First-principles data

According to r2SCAN+rVV10, MoSe<sub>4</sub> (space group P-1, No. 2) has a cell volume (60 atoms) of 1460 Å³ and a volume per atom of 24.33 Å³.